Simulation summary

crystal; space group; theory; unit cell volume [Å³]; number of formula units Z
tetragonal La2 Ni3 P4 Pt1; #115; r2SCAN; 160.7; 1